Crystal	Symmetry	Case	Functional	Longest Fe bond length in the first coordination shell [Å]	out-of-plane strain normal to (001) [%]
Fe14CoCd	Cmmm, no. 65	(001) biaxial strain, ε = +1.2%	r²SCAN	3.115	-0.927